DFT results

| Crystal | Space group | Functional | Result |
|---|---|---|---|
| FeS | Cmme | r2SCAN+rVV10 | exfoliation energy 20.7 meV/Å²; exfoliation energy 76 meV/atom; layer ionisation energy 5.23 eV; layer electron affinity 4.54 eV; layer thickness between outermost nuclei 2.54 Å |
| gadolinium oxide bromide | P4/nmm, No. 129 | r2SCAN+rVV10 | exfoliation energy 18.9 meV/Å²; exfoliation energy 47 meV/atom; layer ionisation energy 7.52 eV; layer electron affinity 3.07 eV; layer thickness between outermost nuclei 5.61 Å |
| InRhF6 | C2/m, No. 12 | r2SCAN+rVV10 | exfoliation energy 21.0 meV/Å²; exfoliation energy 67 meV/atom; layer ionisation energy 7.60 eV; layer electron affinity 5.43 eV |
| PdTe2Se2 | C2/m, No. 12 | r2SCAN+rVV10 | exfoliation energy 24.0 meV/Å²; exfoliation energy 100 meV/atom; layer states at Fermi level 0.46 per eV per atom; layer work function 5.01 eV; layer thickness between outermost nuclei 3.78 Å |
| RbWOBr4 | C2/m | r2SCAN+U+rVV10 | exfoliation energy 13.6 meV/Å²; exfoliation energy 59 meV/atom; layer ionisation energy 7.08 eV |
| brucite (MDH) | - | r2SCAN+rVV10 | exfoliation energy 35.2 meV/Å²; exfoliation energy without the dispersion term 21.5 meV/Å² |
| niobium(IV) selenide | Pmmn, No. 59 | r2SCAN+rVV10 | exfoliation energy 24.34 meV/Å² |
| Ba2MgCu2 | R-3m, No. 166 | r2SCAN+rVV10 | exfoliation energy 30.4 meV/Å²; exfoliation energy 107 meV/atom; layer states at Fermi level 0.97 per eV per atom; layer work function 2.56 eV; layer thickness between outermost nuclei 5.14 Å |
| TaSe5 | Cmcm, No. 63 | r2SCAN+rVV10 | exfoliation energy 17.6 meV/Å²; exfoliation energy 65 meV/atom; layer states at Fermi level 0.21 per eV per atom; layer work function 4.38 eV; layer thickness between outermost nuclei 4.62 Å |
| Mn2VI6 | C2/m | r2SCAN+U+rVV10 | exfoliation energy 13.0 meV/Å²; exfoliation energy 64 meV/atom; layer ionisation energy 5.77 eV |
| LaNI | C2/m | r2SCAN+rVV10 | exfoliation energy 14.7 meV/Å²; exfoliation energy 37 meV/atom; layer ionisation energy 5.28 eV |
| TNSe | Cmcm, No. 63 | r2SCAN+rVV10 | exfoliation energy 20.3 meV/Å²; exfoliation energy 69 meV/atom; layer states at Fermi level 0.20 per eV per atom; layer band overlap 0.06 eV; layer work function 5.11 eV |
| Cd2Al4Cr6Te15 | P31m, No. 157 | r2SCAN+rVV10 | exfoliation energy 15.4 meV/Å² |
| Cd(HSO4)2 | P21/c, No. 14 | r2SCAN+rVV10 | exfoliation energy 24.8 meV/Å²; exfoliation energy 43 meV/atom; exfoliation energy without relaxing the layer 54.1 meV/Å²; layer ionisation energy 7.86 eV; layer electron affinity 2.61 eV |
| MgCr2F12 | P-1 | r2SCAN+U+rVV10 | exfoliation energy 14.0 meV/Å²; exfoliation energy 19 meV/atom; layer ionisation energy 9.20 eV; layer electron affinity 8.37 eV |
| PbSbS2Cl | P21/m | r2SCAN+rVV10 | exfoliation energy 34.4 meV/Å²; exfoliation energy 108 meV/atom; exfoliation energy without relaxing the layer 43.1 meV/Å² |